{"compound": "LiTi4N5", "space_group": "I4/m", "system": "spin-orbit: if heavy", "method": "isotropic Eliashberg theory in r2SCAN", "Tc (iso. Eliashberg, r2SCAN, incl. any SOC correction) [K]": 5.7}
{"compound": "Sc3ZrON3", "space_group": "Pm-3m, No. 221", "system": "spin-orbit: if heavy", "method": "isotropic Eliashberg theory in r2SCAN", "Tc (iso. Eliashberg, r2SCAN, incl. any SOC correction) [K]": 0.5}
{"compound": "Sc3AlN2", "space_group": "P63/mmc", "method": "isotropic Eliashberg theory in r2SCAN", "Tc (iso. Eliashberg, r2SCAN, incl. any SOC correction) [K]": 1.1}